{"formula": "PbGa2O4", "sg": "Ama2", "xc": "DFT (r2SCAN)", "total magnetic moment [μB per formula unit]": 0.00}
{"formula": "SrRhSn2", "sg": "Cmcm", "xc": "DFT (PBE)", "total magnetic moment [μB/formula unit]": 0.00}
{"formula": "USbAs", "sg": "P4/nmm", "xc": "DFT (r2SCAN)", "remark": "other calculations of this phase find no net moment", "magnetic moment per formula unit [μB]": 1.84}
{"formula": "Sr8Al11MoO24Se2", "sg": "P1", "xc": "DFT (r2SCAN)", "remark": "the magnetic order is undecided", "magnetic moment [μB per formula unit]": 3.00}